Computed values

B32 LiGa(100) grown on cubic SiC2N4(100); r²SCAN+rVV10; shortest interatomic distance across the interface: 1.97 Å
CrB-type TaB(001) grown on cubic PbS(100); r²SCAN+rVV10; shortest interatomic distance across the interface: 2.43 Å
cubic CoAl(110) grown on cubic CaS(100), lattice match 2; r²SCAN+rVV10; shortest interatomic distance across the interface: 2.38 Å; interfacial dipole: 2.67 eV
Im-3m K(100) on Fm-3m MgO(100); r²SCAN+rVV10; shortest interatomic distance across the interface: 3.11 Å; interfacial dipole: 0.381 eV